Simulation summary

tetragonal Zn3MnSc4 (P4/mmm) was studied in r²SCAN, where its intraband plasma frequency equals 3.86 eV, its root-mean-square Fermi velocity equals 3.43 ×10⁵ m/s, its ρλ equals 13.0 ×10⁻¹⁶ Ω m², its minimum plasma energy ħω_p equals 3.20 eV, its maximum plasma frequency equals 4.16 eV and its resistivity–mean free path product along the best axis equals 11.1 ×10⁻¹⁶ Ω m².
La5Ru2Ga (I4/mcm) was studied in r²SCAN, where its intraband plasma frequency equals 2.32 eV, its root-mean-square Fermi velocity equals 2.35 ×10⁵ m/s, its ρλ equals 23.7 ×10⁻¹⁶ Ω m², its minimum plasma energy ħω_p equals 1.99 eV, its maximum plasma frequency equals 2.47 eV and its resistivity–mean free path product along the best axis equals 20.8 ×10⁻¹⁶ Ω m².
Within r²SCAN, tetragonal RhMg8 (I4/mmm) is found to have an intraband plasma frequency of 5.18 eV, a root-mean-square Fermi velocity of 8.16 ×10⁵ m/s, a ρλ of 15.7 ×10⁻¹⁶ Ω m², a minimum plasma energy ħω_p of 5.11 eV, a maximum plasma frequency of 5.22 eV and a resistivity–mean free path product along the best axis of 15.5 ×10⁻¹⁶ Ω m².
Within r²SCAN, V11Pt (Immm) is found to have an intraband plasma frequency of 5.05 eV, a root-mean-square Fermi velocity of 3.58 ×10⁵ m/s, a ρλ of 7.40 ×10⁻¹⁶ Ω m², a minimum plasma energy ħω_p of 4.51 eV, a maximum plasma frequency of 5.84 eV and a resistivity–mean free path product along the best axis of 5.93 ×10⁻¹⁶ Ω m².
Within r²SCAN, Ti5Al (Cmmm) is found to have an intraband plasma frequency of 2.12 eV, a root-mean-square Fermi velocity of 1.97 ×10⁵ m/s, a ρλ of 22.5 ×10⁻¹⁶ Ω m², a minimum plasma energy ħω_p of 1.77 eV, a maximum plasma frequency of 2.29 eV and a resistivity–mean free path product along the best axis of 18.7 ×10⁻¹⁶ Ω m².
tetragonal GaAu3Cu12 (P4/mmm) was studied in r²SCAN, where its intraband plasma frequency equals 7.63 eV, its root-mean-square Fermi velocity equals 9.96 ×10⁵ m/s, its ρλ equals 8.69 ×10⁻¹⁶ Ω m², its minimum plasma energy ħω_p equals 7.57 eV, its maximum plasma frequency equals 7.66 eV and its resistivity–mean free path product along the best axis equals 8.48 ×10⁻¹⁶ Ω m².
Within r2SCAN+rVV10, orthorhombic Sn2La5Se2 (Cmce) is found to have an intraband plasma frequency of 1.82 eV, a root-mean-square Fermi velocity of 2.48 ×10⁵ m/s, a ρλ of 39.9 ×10⁻¹⁶ Ω m², a minimum plasma energy ħω_p of 1.32 eV, a maximum plasma frequency of 2.17 eV and a resistivity–mean free path product along the best axis of 28.8 ×10⁻¹⁶ Ω m².
tetragonal IrRhLaGe2 (P4/nmm) was studied in r²SCAN, where its intraband plasma frequency equals 3.86 eV, its root-mean-square Fermi velocity equals 4.29 ×10⁵ m/s, its ρλ equals 15.2 ×10⁻¹⁶ Ω m², its minimum plasma energy ħω_p equals 2.20 eV, its maximum plasma frequency equals 4.47 eV and its resistivity–mean free path product along the best axis equals 11.9 ×10⁻¹⁶ Ω m².
Within r²SCAN, tetragonal VNi2AgSe4 (P-42m) is found to have an intraband plasma frequency of 1.16 eV, a root-mean-square Fermi velocity of 1.66 ×10⁵ m/s, a ρλ of 68.2 ×10⁻¹⁶ Ω m², a minimum plasma energy ħω_p of 0.12 eV, a maximum plasma frequency of 1.42 eV and a resistivity–mean free path product along the best axis of 45.7 ×10⁻¹⁶ Ω m².
rhombohedral Fe3Mg2P (R-3m) was studied in r²SCAN, where its intraband plasma frequency equals 2.60 eV, its root-mean-square Fermi velocity equals 2.26 ×10⁵ m/s, its ρλ equals 17.9 ×10⁻¹⁶ Ω m², its minimum plasma energy ħω_p equals 2.36 eV, its maximum plasma frequency equals 2.71 eV and its resistivity–mean free path product along the best axis equals 15.9 ×10⁻¹⁶ Ω m².
Within r²SCAN, rhombohedral Ni3Zr2Si (R-3m) is found to have an intraband plasma frequency of 3.13 eV, a root-mean-square Fermi velocity of 2.49 ×10⁵ m/s, a ρλ of 13.9 ×10⁻¹⁶ Ω m², a minimum plasma energy ħω_p of 2.72 eV, a maximum plasma frequency of 3.32 eV and a resistivity–mean free path product along the best axis of 12.4 ×10⁻¹⁶ Ω m².
Within r²SCAN, monoclinic PdCa2As2 (C2/m) is found to have an intraband plasma frequency of 1.73 eV, a root-mean-square Fermi velocity of 3.38 ×10⁵ m/s, a ρλ of 69.4 ×10⁻¹⁶ Ω m², a minimum plasma energy ħω_p of 1.43 eV, a maximum plasma frequency of 1.94 eV and a resistivity–mean free path product along the best axis of 56.9 ×10⁻¹⁶ Ω m².
monoclinic V6NS2 (C2/m) was studied in r²SCAN, where its intraband plasma frequency equals 2.95 eV, its root-mean-square Fermi velocity equals 2.35 ×10⁵ m/s, its ρλ equals 14.4 ×10⁻¹⁶ Ω m², its minimum plasma energy ħω_p equals 2.59 eV, its maximum plasma frequency equals 3.15 eV and its resistivity–mean free path product along the best axis equals 12.2 ×10⁻¹⁶ Ω m².
Within r2SCAN+U, Sr2FeSnO6 (Fm-3m) is found to have an intraband plasma frequency of 2.00 eV, a root-mean-square Fermi velocity of 3.50 ×10⁵ m/s, a ρλ of 48.6 ×10⁻¹⁶ Ω m² and a current spin polarisation P of 100 %.
Within r²SCAN, tetragonal Ir2RuMn (P4/mmm) is found to have an intraband plasma frequency of 4.53 eV, a root-mean-square Fermi velocity of 3.63 ×10⁵ m/s, a ρλ of 9.57 ×10⁻¹⁶ Ω m², a minimum plasma energy ħω_p of 3.31 eV, a maximum plasma frequency of 5.03 eV and a resistivity–mean free path product along the best axis of 7.77 ×10⁻¹⁶ Ω m².
Within r²SCAN, orthorhombic GaZr2Y (Cmcm) is found to have an intraband plasma frequency of 2.93 eV, a root-mean-square Fermi velocity of 2.84 ×10⁵ m/s, a ρλ of 17.6 ×10⁻¹⁶ Ω m², a minimum plasma energy ħω_p of 2.28 eV, a maximum plasma frequency of 3.27 eV and a resistivity–mean free path product along the best axis of 14.6 ×10⁻¹⁶ Ω m².